AlCrMnV in F-43m, No. 216 / DFT (r2SCAN) (remark: metallic, and in good metals electrons carry most of the heat) / bulk-to-shear modulus ratio: 1.14 / longitudinal sound velocity: 6.99 km/s / vt: 4.44 km/s / mean sound velocity vm: 4.89 km/s / ΘD: 617 K / minimum lattice thermal conductivity: 1.6 W/(m·K)
ScTi2Al3 in Imma / DFT (r2SCAN) (remark: metallic, and in good metals electrons carry most of the heat) / bulk-to-shear modulus ratio: 1.48 / longitudinal sound velocity: 7.35 km/s / vt: 4.38 km/s / mean sound velocity vm: 4.85 km/s / ΘD: 560 K / minimum lattice thermal conductivity: 1.3 W/(m·K)
Al8CaNi4 in I4/mmm, No. 139 / DFT (r2SCAN) (remark: metallic, and in good metals electrons carry most of the heat) / bulk-to-shear modulus ratio: 1.41 / longitudinal sound velocity: 7.47 km/s / vt: 4.51 km/s / mean sound velocity vm: 4.99 km/s / ΘD: 613 K / minimum lattice thermal conductivity: 1.6 W/(m·K)
PdY3Zn3 in Imm2, No. 44 / DFT (r2SCAN) (remark: metallic, and in good metals electrons carry most of the heat) / bulk-to-shear modulus ratio: 2.94 / longitudinal sound velocity: 4.07 km/s / vt: 1.97 km/s / mean sound velocity vm: 2.21 km/s / ΘD: 235 K / minimum lattice thermal conductivity: 0.57 W/(m·K)